Task: estimate the HSEsol result for Cs2HgPb in Cmcm.
Answer: computed least direct gap 0.63 eV, computed band gap with spin-orbit coupling 0.70 eV, density 6.10 g/cm³ and energy above competing phases -18 meV/atom

Task: estimate the DFT-r2SCAN result for tetragonal CdPbF₄ in P4/mmm.
Answer: energy above hull 21 meV/atom, cohesive energy 3.74 eV/atom, density 7.30 g/cm³ and formation energy with spin-orbit coupling -2.439 eV/atom

Q: What does r2SCAN+rVV10 give for 2H-molybdenum(IV) telluride (at T = 600 K)?
A: The cubic forces at classical thermal displacements percent of harmonic is 19, the four phonon percent of heat carrying phonons scattering is 7 and the tunnelling percent of conductivity is 0.00.

Q: What does optB86b-vdW give for trigonal Al₆As₅N in P31m (remark: doubtful: it includes the strain energy of another functional's geometry)?
A: The formation energy is -0.57 eV/atom.